Calculated properties

| compound | space group | method | remark | result |
|---|---|---|---|---|
| PtSiS | P213, No. 198 | DFT (r2SCAN) | - | cell volume 196.1 Å³; number of atoms in the cell 12 |
| Ti-Mo-Co compound TiMoCo6 | P-6m2, No. 187 | SevenNet-l3i5 (machine-learned potential) | - | conventional cell volume (8 atoms) 92.15 Å³ |
| HfNb2Te6 (hafnium niobium telluride) | C2/m, No. 12 | rVV10 | - | conventional cell volume (18 atoms) 513.7 Å³ |
| CrO (chromium oxide) | P42/mmc, No. 131 | DFT (r2SCAN) | not the ground state | cell volume 46.74 Å³; number of atoms in the cell 4; volume per atom 11.69 Å³ |